Computed values

Neutral v_Al (site 3 of 5) in Ag3Al5 in P1 (32-atom simulation cell) was studied in r2SCAN-L (remark: doubtful), where its density of electronic states g(E) within roughly 0.4 eV on either side of the Fermi level equals 0.342 states/eV per atom. Ti_Hf (7-fold site) in AgHf5Sn3 in P63/mcm (sublattice concentration 1/20) was studied in PBEsol, where its density of electronic states g(E) within roughly 0.4 eV on either side of the Fermi level equals 0.696 states/eV per atom. Within rSCAN, Ca_La in La4Si3 in I-43d (x_Ca = 12.5%) is found to have a density of electronic states g(E) within roughly 0.4 eV on either side of the Fermi level of 0.653 states/eV per atom. C4N4Nb5Ta3 in Cm was studied in vdW-DF2, where its density of electronic states g(E) within roughly 0.4 eV on either side of the Fermi level equals 0.403 states/eV per atom. Within HSE06, cubic perovskite BaNbO3 in Pm-3m is found to have a density of electronic states g(E) within roughly 0.4 eV on either side of the Fermi level of 0.186 states/eV per atom. Al3Co2Ga3Ti4 in I4/mmm was studied in SOGGA, where its density of electronic states g(E) within roughly 0.4 eV on either side of the Fermi level equals 0.749 states/eV per atom and its maximum site-projected spin moment equals 0.000 μB. Within HSE06, Al_Si in CLaMo2Si2 in P4/mmm (sublattice concentration 1/8) is found to have a density of electronic states g(E) within roughly 0.4 eV on either side of the Fermi level of 0.343 states/eV per atom. Within HSE06, CaCuGe2Pt in I-4m2 is found to have a density of electronic states g(E) within roughly 0.4 eV on either side of the Fermi level of 0.361 states/eV per atom. Within r2SCAN+rVV10, TaNb3Cr8 in P-4m2 is found to have a density of electronic states g(E) within roughly 0.4 eV on either side of the Fermi level of 1.018 states/eV per atom. Fe7NiRh2Ta2 in Pm (two widely spaced dopants) was studied in HSE06, where its density of electronic states g(E) within roughly 0.4 eV on either side of the Fermi level equals 0.535 states/eV per atom, its electron spin polarization in an energy window around EF equals -34.13 %, its total spin magnetic moment of the cell equals 39.7 μB and its maximum site-projected spin moment equals 2.970 μB. H6Hf2SnTe3 in Cm was studied in HISS+SOC, where its density of electronic states g(E) within roughly 0.4 eV on either side of the Fermi level equals 0.273 states/eV per atom. CrTe2 in Pa-3 was studied in TM, where its density of electronic states g(E) within roughly 0.4 eV on either side of the Fermi level equals 0.540 states/eV per atom, its electron spin polarization in an energy window around EF equals 6.75 % and its maximum site-projected spin moment equals 2.697 μB. PtTi in R-3m was studied in r2SCAN, where its density of electronic states g(E) within roughly 0.4 eV on either side of the Fermi level equals 1.171 states/eV per atom and its relative energy E_rel (reference: P213 structure) equals 256.3 meV per atom. CuI3 in P-1 was studied in r2SCAN, where its density of electronic states g(E) within roughly 0.4 eV on either side of the Fermi level equals 0.535 states/eV per atom. Neutral v_Rh in PtRhSr6 in P-31c (32-atom simulation cell) was studied in r2SCAN+SOC, where its density of electronic states g(E) within roughly 0.4 eV on either side of the Fermi level equals 0.655 states/eV per atom. Within PBEsol, Sc_Nb in Ge2NbSb2V in P4mm (sublattice concentration 1/4) is found to have a density of electronic states g(E) within roughly 0.4 eV on either side of the Fermi level of 0.389 states/eV per atom. Within HSE06, HfMo3Se2Te6 in P3m1 (uniaxial strain ε = -1.2% along [0001]) is found to have a density of electronic states g(E) within roughly 0.4 eV on either side of the Fermi level of 0.123 states/eV per atom. Within PBEsol, Ti4Fe2IrRh in P4/nmm (2 + 2 superlattice) is found to have a density of electronic states g(E) within roughly 0.4 eV on either side of the Fermi level of 0.819 states/eV per atom, an electron spin polarization in an energy window around EF of 30.41 %, a maximum site-projected spin moment of 1.113 μB, a magnetocrystalline anisotropy per atom (positive favours an easy axis over an easy plane) of -0.007 meV per atom, a uniaxial magnetocrystalline anisotropy constant Ku (positive for easy axis) of -0.081 MJ/m³ and a local orbital moment on the most magnetic species of 0.008 μB. Ta_Ti (3-fold site) in C3SiTi8 in R-3m (sublattice concentration 1/16) was studied in PBEsol, where its density of electronic states g(E) within roughly 0.4 eV on either side of the Fermi level equals 0.707 states/eV per atom. ordered Sr4As0.5P2.5 in I-4 was studied in HSE06, where its density of electronic states g(E) within roughly 0.4 eV on either side of the Fermi level equals 0.730 states/eV per atom. Within revTPSS, Nb4Ti4Ru4Al3Ga in P-43m is found to have a density of electronic states g(E) within roughly 0.4 eV on either side of the Fermi level of 0.914 states/eV per atom, an electron spin polarization in an energy window around EF of 42.16 % and a maximum site-projected spin moment of 1.030 μB. La5P4S in C2/m was studied in LDA, where its density of electronic states g(E) within roughly 0.4 eV on either side of the Fermi level equals 0.218 states/eV per atom. Zn_As in AsCu3S4 in I-42m (sublattice concentration 1/5) was studied in HSE06, where its density of electronic states g(E) within roughly 0.4 eV on either side of the Fermi level equals 0.316 states/eV per atom. Within r2SCAN, neutral v_Ga (next to 8 Ga and 4 Hf) in Ga6HfSc in P4/mmm (32-atom simulation cell) is found to have a density of electronic states g(E) within roughly 0.4 eV on either side of the Fermi level of 0.313 states/eV per atom. Within PBEsol, Ga6Mn5 in Immm is found to have a density of electronic states g(E) within roughly 0.4 eV on either side of the Fermi level of 0.671 states/eV per atom, an electron spin polarization in an energy window around EF of -36.02 % and a maximum site-projected spin moment of 2.457 μB. Within mBEEF, Ga_Al in AlNb5 in C2/m (sublattice concentration 1/4) is found to have a density of electronic states g(E) within roughly 0.4 eV on either side of the Fermi level of 0.904 states/eV per atom. Within rVV10, TaW3S4Se4 in Imm2 (-1.6% biaxial strain in the (010) plane) is found to have a density of electronic states g(E) within roughly 0.4 eV on either side of the Fermi level of 0.341 states/eV per atom, an E_strain of 7.686 meV per atom and an avg. in-plane stress (+ = tension) of -3.739 GPa. Ag3AlF8 in C222 (uniaxial strain ε = -2% along [100]) was studied in PBEsol, where its density of electronic states g(E) within roughly 0.4 eV on either side of the Fermi level equals 0.519 states/eV per atom, its E_strain equals 0.828 meV per atom and its axial stress under uniaxial loading (tensile positive) equals -0.556 GPa. Within PBEsol, neutral v_Al in AlHfInTi in P4mm (32-atom simulation cell) is found to have a density of electronic states g(E) within roughly 0.4 eV on either side of the Fermi level of 0.835 states/eV per atom. Hf substituting for In (6-fold site) in In3Se4 in R-3m (1 in 12) was studied in rVV10, where its density of electronic states g(E) within roughly 0.4 eV on either side of the Fermi level equals 0.361 states/eV per atom. HfSe8Te2Ti4 in P-3m1 was studied in HISS, where its density of electronic states g(E) within roughly 0.4 eV on either side of the Fermi level equals 0.222 states/eV per atom. Within LDA, CrPt3 in I4/mmm (AFM ↑↑↓↓) is found to have a density of electronic states g(E) within roughly 0.4 eV on either side of the Fermi level of 1.103 states/eV per atom, a maximum site-projected spin moment of 1.988 μB and a ΔE relative to the FM-initialised state of -27.80 meV per Cr atom. Experimentally, CrPt3 (Pm-3m) has an ordered moment of 2.22 μB (for Cr, 300 K, ordered alloy).